Computed values

Formula & Symmetry & Method & Remark & Total magnetic moment [μB/formula unit] \\
\hline
YMn6Au3 & P4/mmm, tetragonal & r2SCAN & - & 0.00 \\
Lu3BO6 & P-62m & PBE0 & - & 0.00 \\
PbPrO & P4/nmm & r2SCAN & 4f moments left out & 0.00 \\
MgTi$_4$MnBi$_2$ & I4/mcm & r2SCAN & - & 0.00 \\
Y$_{14}$Al$_{19}$B$_6$ & P$\bar{3}$m1 & r2SCAN & - & 0.00 \\
MnCo$_2$Al$_2$Ga$_2$ & P$\bar{4}$m2 & PBEsol & another spin order may be lower & 1.64 \\
FeGaB & Cmcm & r2SCAN & - & 1.7 \\
CaLa$_2$ZrO$_6$ & P2$_1$ & r2SCAN & - & 0.00 \\
PbYCuSe2S & Cmcm & r2SCAN & - & 0.00 \\
Sr$_3$EuSi$_8$ & R32 & PBE & another spin order may be lower & 6.84 \\
YZrGa$_3$ & Immm & r2SCAN & the magnetic order is undecided & 0.2 \\
Na$_3$HgF$_7$ & Cm & r2SCAN & - & 2.00 \\
CsIrO4 & Pnma & r2SCAN & - & 0.00 \\
CrAu$_5$ & Pmmm & WC & - & 0.00 \\
Mn$_5$Fe$_2$ZnC$_2$ & Immm & r2SCAN & - & 21.25 \\
C14 TiCr$_2$ & - & revPBE & - & 0.00 \\
CrTiSiC3 & P3m1 & HSE06 & another spin order may be lower & 2.00 \\
Na$_2$B$_6$Se$_3$ & R$\bar{3}$c & r2SCAN & - & 0.00 \\
CrMn$_3$O$_6$ & R3 & TPSS & another spin order may be lower & 3.0 \\
Nb$_4$AuC$_3$ & P6$_3$/mmc & r2SCAN & - & 0.00 \\
Tl$_2$CrUSe$_4$ & P2/m & r²SCAN+rVV10 & - & 5.98 \\
ZnNiFeGaO$_5$ & P3m1 & r²SCAN+U & - & 2.00 \\
Cs$_6$Ga$_{13}$Ge$_{13}$As$_8$ & F$\bar{4}$3m & r2SCAN & - & 0.00 \\
MnScTiO$_5$ & P2$_1$/m & r²SCAN+U & the magnetic order is undecided & 4.0 \\
Hf$_2$TiRuO$_8$ & C2/m & r2SCAN & another spin order may be lower & 2.00 \\
CoNi$_2$Fe$_3$ & P3m1 & vdW-DF-C09 & another spin order may be lower & 10.65 \\
MnFe$_2$Ni & P4/mmm & vdW-DF-cx & doubtful & 2.79 \\
Pb$_{35}$Bi$_2$Ti$_{11}$O$_{72}$ & Pm & r²SCAN+rVV10 & - & 0.00 \\
KSbB2O6 & Cc & r2SCAN & - & 0.00 \\
MnZnO$_2$ & P$\bar{4}$m2 & MS1 & other calculations of this phase find no net moment & 5.00 \\
Y$_8$Sc$_7$InO$_{24}$ & P$\bar{1}$ & r²SCAN0 & - & 0.00 \\
NaLaTi$_2$O$_6$ (sodium lanthanum titanate) & C2/m & r2SCAN & - & 0.00 \\